First-principles data

Calculations on ScZr2Ru2 (Cmcm, No. 63) with DFT (r2SCAN) yield a distance between the nearest zirconium and ruthenium atoms of 2.67 Å and a distance between the nearest scandium and ruthenium atoms of 2.78 Å. With r2SCAN+U, we obtain for FeTi3V2(PO4)6 (R3, No. 146) a distance between the nearest phosphorus and oxygen atoms of 1.48 Å, a distance between the nearest titanium and oxygen atoms of 1.86 Å, a distance between the nearest iron and oxygen atoms of 2.01 Å and a distance between the nearest vanadium and oxygen atoms of 2.15 Å. With r2SCAN+rVV10, we obtain for FrIn3Br8 (P-3m1, No. 164) a distance between the nearest indium and bromine atoms of 2.50 Å and a distance between the nearest francium and bromine atoms of 3.72 Å. Calculations on K2HgSnO4 (C2) with DFT (r2SCAN) yield a distance between the nearest tin and oxygen atoms of 1.94 Å, a distance between the nearest mercury and oxygen atoms of 2.08 Å and a distance between the nearest potassium and oxygen atoms of 2.61 Å. Calculations on Ag2Zr3OF12 (R-3m) with DFT (r2SCAN) yield a distance between the nearest zirconium and fluorine atoms of 1.98 Å, a distance between the nearest zirconium and oxygen atoms of 2.06 Å and a distance between the nearest silver and fluorine atoms of 2.49 Å. With DFT (r2SCAN), we obtain for Ti6Sn2ON (C2/m, No. 12) a distance between the nearest titanium and nitrogen atoms of 2.01 Å, a distance between the nearest titanium and oxygen atoms of 2.03 Å and a distance between the nearest titanium and tin atoms of 2.72 Å. Calculations on Ba2Nb2O7 (C2/m, No. 12) with DFT (r2SCAN) yield a distance between the nearest niobium and oxygen atoms of 1.83 Å and a distance between the nearest barium and oxygen atoms of 2.67 Å. Calculations on Hg2C2S3I4 (P21/c, No. 14) with r2SCAN+rVV10 yield a NN C–C separation of 1.37 Å, a distance between the nearest carbon and sulfur atoms of 1.67 Å, a distance between the nearest mercury and iodine atoms of 2.68 Å and a distance between the nearest mercury and sulfur atoms of 2.68 Å. Calculations on LaAgSi (P63/mmc, No. 194) with DFT (r2SCAN) yield a distance between the nearest silver and silicon atoms of 2.58 Å and a distance between the nearest lanthanum and silver atoms of 3.30 Å. Calculations on Fe5Ni (P4/mmm, No. 123) with DFT (r2SCAN) yield a NN Fe–Fe separation of 2.48 Å and a NN Ni–Ni separation of 2.48 Å. Calculations on PtInGa (P-62m, No. 189) with DFT (r2SCAN) yield a distance between the nearest platinum and gallium atoms of 2.63 Å and a distance between the nearest platinum and indium atoms of 2.77 Å. Calculations on Cs3RbCr2Br9 (P-3m1, No. 164) with r2SCAN+U+rVV10 yield a distance between the nearest chromium and bromine atoms of 2.52 Å, a distance between the nearest rubidium and bromine atoms of 3.20 Å and a distance between the nearest cesium and bromine atoms of 3.76 Å. With DFT (r2SCAN), we obtain for Sr2CeSnO6 (P21/c, No. 14) a distance between the nearest tin and oxygen atoms of 2.08 Å, a distance between the nearest cerium and oxygen atoms of 2.23 Å and a distance between the nearest strontium and oxygen atoms of 2.53 Å. Calculations on Ti3TaFe8 (R3m, No. 160) with DFT (r2SCAN) yield a NN Fe–Fe separation of 2.41 Å, a distance between the nearest titanium and iron atoms of 2.82 Å and a distance between the nearest tantalum and iron atoms of 2.83 Å. With DFT (r2SCAN), we obtain for FeIr3 (C2/m, No. 12) a distance between the nearest iron and iridium atoms of 2.67 Å. Calculations on Ni5Pd5Pt2 (C2/m, No. 12) with DFT (r2SCAN) yield a NN Ni–Ni separation of 2.58 Å, a distance between the nearest nickel and palladium atoms of 2.60 Å and a distance between the nearest nickel and platinum atoms of 2.60 Å. With DFT (r2SCAN), we obtain for V2Pd9In (P4/mmm, No. 123) a distance between the nearest vanadium and palladium atoms of 2.68 Å, a NN Pd–Pd separation of 2.73 Å and a distance between the nearest palladium and indium atoms of 2.76 Å. Calculations on BaPtZn (P63/mmc) with DFT (r2SCAN) yield a distance between the nearest platinum and zinc atoms of 2.56 Å and a distance between the nearest barium and platinum atoms of 3.44 Å. Calculations on Y2Ag2Sn (P4/mbm) with DFT (r2SCAN) yield a NN Ag–Ag separation of 2.76 Å, a distance between the nearest yttrium and silver atoms of 2.97 Å and a distance between the nearest silver and tin atoms of 3.07 Å. Calculations on Li2GeSeS2 (Cmc21, No. 36) with DFT (r2SCAN) yield a distance between the nearest germanium and sulfur atoms of 2.17 Å, a distance between the nearest germanium and selenium atoms of 2.41 Å and a distance between the nearest lithium and sulfur atoms of 2.42 Å. Calculations on laihunite (Fe3Si2O8) with r2SCAN+U yield a distance between the nearest silicon and oxygen atoms of 1.61 Å and a distance between the nearest iron and oxygen atoms of 1.95 Å. With r2SCAN+rVV10, we obtain for CsTlSiTeSe2 (C2/m, No. 12) a distance between the nearest silicon and selenium atoms of 2.23 Å, a distance between the nearest silicon and tellurium atoms of 2.57 Å, a distance between the nearest thallium and selenium atoms of 3.02 Å and a distance between the nearest cesium and selenium atoms of 3.55 Å. With DFT (r2SCAN), we obtain for SnRuS (P21/c) a distance between the nearest ruthenium and sulfur atoms of 2.29 Å and a distance between the nearest tin and sulfur atoms of 2.70 Å. Calculations on MgIn2F4 (C2/c, No. 15) with DFT (r2SCAN) yield a distance between the nearest magnesium and fluorine atoms of 1.99 Å and a distance between the nearest indium and fluorine atoms of 2.34 Å.